Calculated properties

Ti2PtAl5 (P2) by PET-OMat-S (machine-learned potential) -> volume of the conventional unit cell (Z = 1) 127.3 Å³
potassium manganese fluoride (P4/mmm) by MACE-MPA-0 (machine-learned potential) -> unit cell volume 78.21 Å³, number of atoms in the cell 5